Calculated properties

sulvanite Cu₃VS₄ by r²SCAN → unit-cell volume (Z = 1) 155.3 Å³, volume per atom 19.41 Å³